DFT results

According to r2SCAN shifted to the HSE06 gap + SOC, Ca3BiN in P63/mmc has a calculated absorption threshold measured from the band-gap energy of 0.18 eV, a direct absorption edge (α = 10 μm⁻¹) of 1.73 eV, a direct absorption coefficient at 589 nm of 16 per μm and a photovoltaic efficiency limit of a 0.5 μm film from direct optical transitions of 21.6 %.